| compound | space group | system | theory | remark | result |
|---|---|---|---|---|---|
| Br6 Ga1 K2 Sc1 | #148 | - | r2SCAN+rVV10 | - | energy separation between the two highest valence bands 1.06 eV |
| Pt6 Y1 Zr1 | #123 | - | DFT-r2SCAN | - | maximum ρλ over the transport axes 20.7 ×10⁻¹⁶ Ω m² |
| hexagonal La(0001) on top of monoclinic ZrO<sub>2</sub>(110) | - | - | r2SCAN+rVV10 | this method failed a lab check: work of separation | W<sub>sep</sub> 1.68 J/m² |
| F-43m ZnS(110) on F-43m GaP(110) | - | - | r2SCAN+rVV10 | - | W<sub>sep</sub> 1.66 J/m²; minimum interfacial distance 2.32 angstrom; interface dipole potential step ΔV -0.0637 eV |
| Cu2 O5 Sr3 | #71 | - | DFT-r2SCAN | - | shear modulus 64.7 GPa; Young's modulus 163 GPa; Poisson ratio (ν) 0.26; density 5.59 g/cm³; bulk modulus of elasticity 110 GPa; universal anisotropic index 0.38 |
| Br3 Cs1 Cu2(110) surface | #63 | Br termination above Cs | r2SCAN+rVV10 | - | mean tensile surface stress (τ<sub>11</sub> + τ<sub>22</sub>)/2 -0.2 N/m |
| Cl2 I2 In1 Na1 Rb2 | #10 | - | DFT-PBEsol | - | mean high-frequency relative permittivity 3.295; directionally averaged long-wavelength refractive index 1.815 |
| C<sub>2</sub>H<sub>9</sub>B<sub>3</sub>Cl<sub>2</sub>N<sub>4</sub> | #2 | - | r2SCAN+rVV10 | - | number of electrons in occupied 2p states per N atom 4.1; normalized first moment of the occupied N 2p projected density of states about the VBM -5.17 eV; number of electrons in occupied 3p states per Cl atom 5.3; normalized first moment of the occupied Cl 3p projected density of states about the VBM -3.60 eV |
| Cs1 F20 In3 N1 O2 Sc3 | #2 | - | DFT-HSE06 | - | calculated energy band gap 5.47 eV |
| Hf2Rh2In | P4/mbm | - | DFT-r2SCAN | - | heat of formation -0.78 eV/atom |
| alpha-CrO(OH) | #160 | - | r2SCAN+U+rVV10 | - | energy separation to the next valence band of the same spin 0.59 eV |
| B1 N3 Ti4 | #63 | spin-orbit: if heavy | linear response in r2SCAN | - | electron-phonon coupling constant λ 0.68 |